Simulation summary

orthorhombic Te2Ta2S9 (Fdd2) / MACE-MPA-0+D3(BJ) (machine-learned potential) / cell volume (104 atoms) 2404 Å³
LaLuAl2O6 (Imm2) / SevenNet-0 (machine-learned potential) / unit cell volume 213.4 Å³ / number of atoms in the cell 20
rhombohedral HgCdSSe (R3m) / Stillinger-Weber (force field) / cell volume (hexagonal axes, 12 atoms) 316.4 Å³
GeSc2SeTe3 (Imm2) / r²SCAN / volume of the conventional unit cell (Z = 2) 391.9 Å³ / volume per atom 27.99 Å³
monoclinic Sn2AuNi3Sb (Cm) / MACE-MPA-0 (machine-learned potential) / unit-cell volume 248.9 Å³ / number of formula units Z 2 / volume per atom 17.78 Å³
tetragonal ordered InP0.2Sb0.8 (I-4) / GGA-PBEsol / unit cell volume 650.6 Å³ / number of atoms in the cell 20
tetragonal Cu4Ca2Si3P (P4mm) / r²SCAN / cell volume V 158.3 Å³ / number of formula units Z 1
Sc2CoAuC (P4/mmm) / r²SCAN / cell volume V (5 atoms) 76.60 Å³